Simulation summary

- La<sub>3</sub>P<sub>2</sub>Se (P-3m1): r2SCAN+rVV10 L* 60, colour parameter a* -4, yellowness (b*) -1, chroma (C*<sub>ab</sub>) 4
- La<sub>2</sub>ZnAl (P4/mmm): r2SCAN meta-GGA incompressibility 48 GPa
- Ca3TeS2 (P-3m1): r2SCAN+rVV10 and r2SCAN electron Fröhlich parameter α<sub>e</sub> 1.31, conduction-band polaron binding energy 50 meV, polaron-renormalized electron effective mass 0.53 m_e, Fröhlich polaron coupling constant for holes 1.67, h⁺ polaron binding energy 64 meV, polaron mass for holes 1.0 m_e
- Sr<sub>6</sub>Ge<sub>2</sub>N (P2<sub>1</sub>/c): r2SCAN meta-GGA number of electrons per f.u. not assigned to any atom 0.47